Calculations on Rb$_{2}$CaThO$_{4}$ (rubidium calcium thorium oxide) (No. 10) with DFT (r2SCAN) yield a cell volume of 147.5 Å³, a number of atoms in the cell of 8 and a volume per atom of 18.44 Å³.
With DFT (r2SCAN), we obtain for intermetallic Ti$_{2}$Ag$_{3}$ (No. 129) a unit-cell volume (10 atoms) of 169.1 Å³.
With SevenNet-0+D3(BJ) (machine-learned potential), we obtain for Na$_{3}$Cl$_{2}$Br (No. 164) a conventional cell volume of 137.8 Å³ and a number of formula units Z of 1.
With MACE-MPA-0 (machine-learned potential), we obtain for CsCl-type lanthanum antimonide a unit cell volume of 62.72 Å³ and a number of formula units Z of 1.